{"compound": "SrLaGa₃O₇", "space_group": "Cmm2, no. 35", "method": "r2SCAN, quasi-harmonic to first order", "mean linear thermal expansion coefficient at room temperature from r2SCAN [ppm/K]": 8.6, "linear thermal expansivity α averaged from 300 K to 1000 K using the r2SCAN meta-GGA [ppm/K]": 9.8, "r2SCAN-calculated mean Grüneisen constant at room temperature": 1.21, "αV BT (300 K, r²SCAN) [MPa/K]": 2.71}